First-principles data

formula, symmetry, system, functional, remark, net moment [μB/atom]
In₄GeSb₂Te, "I4̄2m, #121", -, DFT (r2SCAN), -, 0.00
BeAl₂S₄, "Fd3̄m, #227", -, DFT (r2SCAN), -, 0.00
K₂YbCuCl₆, "Fm3̄m, #225", -, r2SCAN+rVV10, -, 0.10
CaHf(AsO₄)₂, "C2/m, #12", -, r2SCAN+rVV10, -, 0.00
NiV₂F₁₂, "P1̄, #2", "atomically thin sheet, layer number N = 1", r2SCAN+rVV10, -, 0.13
KNaAmF₆, "P1̄, #2", -, DFT (r2SCAN), -, 0.56
perovskite KVF₃, -, -, r2SCAN+U, -, 0.00
Li₅Ni₅Sn₂O₁₂, "C2, #5", -, r2SCAN+U, -, 0.00
RbK3(O2)3, R-3c, -, DFT (r2SCAN), -, 0.20
Ag4USe5, I4/m, -, DFT (r2SCAN), -, 0.00
ordered Hf₀.₅Zr₁.₅C, "P3̄m1, #164", -, DFT (r2SCAN), -, 0.00
K₃Pd₂O₄, "Cmcm, #63", -, DFT (r2SCAN), -, 0.11
CsBiMoO6, Pnma, -, r2SCAN+U, -, 0.00
cubic SrVO₃, -, -, r2SCAN+U, -, 0.20
K₂VP₂S₇, "C2/m, #12", -, r2SCAN+rVV10, -, 0.00
CoPt₂Cu₄, "Immm, #71", "(1 0 0) slab, d_slab = 6.7 Å", WC, -, 0.30
Si₇N₉, "P2₁/m, #11", -, DFT (r2SCAN), -, 0.00
Cs₄Pa₃Si₄O₁₇, "C2/m, #12", -, DFT (r2SCAN), -, 0.04
MnCoPd6, P4/mmm, -, DFT (r2SCAN), -, 1.03
LaMn₂SnBi₅, "P2₁/m, #11", -, r2SCAN+rVV10, the magnetic order is undecided, 0.00
NaCdZnF₆, "P4₂nm, #102", -, DFT (r2SCAN), -, 0.11
ZrTiBi, "Cmcm, #63", -, DFT (r2SCAN), -, 0.31
H₂Mn₂O₃, "P3̄m1, #164", lattice fixed to that of H₂Zn₂O₃, MS-B86bl, -, 1.43
Tl2RhF6, P-3m1, -, DFT (r2SCAN), -, 0.00
CdZnSi₂P₄, "I4̄, #82", -, DFT (r2SCAN), -, 0.00
SrHgF₆, "R3̄m, #166", -, DFT (r2SCAN), -, 0.00
C₁₂H₁₂F₄CuN₂, "P1̄, #2", -, rVV10, -, 0.03
Y₃ThO₆, "P2₁/m, #11", -, DFT (r2SCAN), -, 0.00
YbBO₃, "R3̄c, #167", -, DFT (r2SCAN), -, 0.20
CsCd₂VCl₈, "P1̄, #2", -, r2SCAN+U+rVV10, -, 0.00
WRe3Co, Amm2, -, DFT (r2SCAN), -, 0.00
KAgFeBr₅, "C2/c, #15", -, r2SCAN+U+rVV10, -, 0.00